* ZnCd₃Se₂Te₂ (R3m): PBEsol computed VBM–CBM gap 0.20 eV